- Heusler Co₂GaMn: DFT-LDA net magnetic moment 4.05 μB per formula unit
- InNbF8 in P-1: optB86b-vdW net magnetic moment 0.00 μB per formula unit
- CrFeGe2 in P21: DFT (r2SCAN) net magnetic moment 4.03 μB per formula unit
- C₃Cr₄Nb₂ in #62: DFT (r2SCAN) net magnetic moment 0.00 μB per formula unit